Calculated properties

Q: What does r2SCAN give for cubic ZnIn2S4 in Fd-3m?
A: The thermal expansion contribution to the band gap temperature coefficient at room temperature is -0.19 meV/K, the lattice expansion contribution to the zero-point renormalization of the band gap is -35 meV and the implicit (lattice dilation) shift of Eg at room temperature from its static-lattice value is -72 meV.

Q: What does HSE06 + spin-orbit coupling give for holes in the valence band of Sr2ZnGe2O7 in #113 (remark: The holes are so heavy that they may hop rather than move in bands, which the calculation assumes)?
A: The Seebeck coefficient at 600 K and a carrier concentration of 1e+18 cm⁻³ is 828 μV/K, the Seebeck coefficient at 600 K and a carrier concentration of 1e+19 cm⁻³ is 630 μV/K, the Seebeck coefficient at 600 K and a carrier concentration of 1e+20 cm⁻³ is 432 μV/K and the Seebeck coefficient at 600 K and a carrier concentration of 1e+21 cm⁻³ is 236 μV/K.

Q: What does r2SCAN give for YPd6Au5 in #65?
A: The resistivity × MFP, worst axis is 19.9 ×10⁻¹⁶ Ω m².

Task: estimate the r2SCAN result for Nd2Fe2O3Se2 in I4/mmm (at 300 K).
Answer: median speed of heat-carrying phonons along the highest-κ direction 1.9 km/s and median heat-carrier lifetime in the most thermally conductive direction 4.0 ps

Q: What does r2SCAN with HSE06 band edges give for the O self-interstitial (O(i)) in orthorhombic arsenic pentoxide (remark: further charges may be stable)?
A: The trap level Et − Ev (0/-) is 3.00 eV and the trap depth Ec − Et (0/-) is 0.77 eV.

Task: estimate the r2SCAN result for LaZnAs in #194.
Answer: density of electronic states g(E) within roughly 0.2 eV on either side of the Fermi level 0.310 states/eV per atom

Task: estimate the r2SCAN+rVV10 result for Ce4N2Te3 in #62.
Answer: formation energy relative to the convex hull 0.0 meV atom⁻¹, cohesive energy (E_coh) 5.65 eV per atom and ρ 6.57 g/cm^3

Task: estimate the r2SCAN with HSE06 band edges result for Al at the Zn position (AlZn) in wurtzite zinc sulfide (growth conditions giving the lowest defect formation energy).
Answer: E_form (EF at midgap) -0.25 eV

Task: estimate the r2SCAN result for Yb2ScSbO6 in P21/c.
Answer: DOS at the Fermi level (SOC included) 0.94 per eV per atom

Q: What does r2SCAN + spin-orbit coupling give for Ag2Cu2TiS4 in #121?
A: The intrinsic carrier density at 900 K is 2e+16 cm⁻³.

Q: What does r2SCAN+rVV10 give for P-421c Pd4Se(110) on C2/m Al2O3(100) (remark: this method failed a lab check: work of separation)?
A: The interfacial work of separation is 0.955 J m⁻².

Q: What does r2SCAN+rVV10 give for MgHg2CdS4 in #121?
A: The electron DOS mass mde is 0.14 m0, the conduction band effective density of states Nc at room temperature is 1.4e+18 cm⁻³, the E_CB2 − E_CB1 is 2.73 eV, the valence-band hole effective mass is 0.88 m0, the m*_DOS,h is 1.7 m0 and the effective valence band density of states (300 K) is 5.3e+19 cm⁻³.

Task: estimate the r2SCAN result for CaMg2Rh in #62.
Answer: ε2^inter(0.5 eV) 70, ε2^inter(0.75 eV) 52, ε2^inter(1 eV) 34, ε2^inter(1.25 eV) 22, ε2^inter(1.5 eV) 16 and ε2^inter(2 eV) 13

Task: estimate the r2SCAN result for a-B21Fe61P18 (remark: a learned potential made the glass).
Answer: mass density 6.69 g/cm^3

Task: estimate the LDA result for a neutral In-site vacancy (VIn) (next to 1 N) in In6NPSb4 in #25 (24-atom supercell).
Answer: density of electronic states g(E) within roughly 0.4 eV on either side of the Fermi level 0.376 states/eV per atom

Task: estimate the r2SCAN+U+rVV10 result for RbTi2Br8 in #2.
Answer: calculated VBM-to-CBM gap of the insulating spin channel 3.54 eV